GW (G0W0@HSE06) predicts that BaSnTeO6 [P-6c2] has a theoretical smallest direct gap of 5.892 eV.
HSE gives BaSrCaSeO6 [F-43m] a theoretical smallest direct gap of 4.623 eV.
PBE0@PBE gives half-Heusler LiMgBi [F-43m] a theoretical smallest direct gap of 1.761 eV. In the lab, it shows a band gap of 0.4 eV (antifluorite type).
sX-LDA predicts that ordered In0.6Al0.4As [Imm2] has a theoretical smallest direct gap of 0.872 eV.
GLLB-SC gives GeSi5C6 [Pmm2] a theoretical smallest direct gap of 2.453 eV.
DD-RSH-CAM gives LiTiRhPb [F-43m] a theoretical smallest direct gap of 1.823 eV.
r²SCAN gives LaYO3 [P-3m1] (at 2.5 GPa) a theoretical smallest direct gap of 4.436 eV.
r²SCAN+D3(BJ) gives LaMgGeI [R-3m] a theoretical smallest direct gap of 1.292 eV.
r²SCAN gives hexagonal WSi2 [P6222] (remark: doubtful: the gap is so narrow that the bands may be crossed or inverted) a theoretical smallest direct gap of 0.825 eV.
GGA-PBEsol predicts that CaCu2Se2 [P-3m1] has a theoretical smallest direct gap of 0.662 eV.
r²SCAN predicts that the (010) surface of ZnSiO3 [Pnc2] (14.4 Å film) has a theoretical smallest direct gap of 3.497 eV.
GGA-PBEsol predicts that ordered Ga0.4Al0.6P0.8As0.2 [Imm2] ((010) in-plane biaxial strain of -2.4%) has a theoretical smallest direct gap of 1.089 eV.
HSE predicts that Na2SnO3 [C2/c] has a theoretical smallest direct gap of 3.679 eV.
evGW0@r²SCAN gives SrNiSO6 [P312] a theoretical smallest direct gap of 3.236 eV.
MN12-SX gives Rb5LiSOTe [P4mm] a theoretical smallest direct gap of 1.318 eV.
HSE gives GeSi2 [Imma] ((001) in-plane biaxial strain of -2%) a theoretical smallest direct gap of 1.564 eV.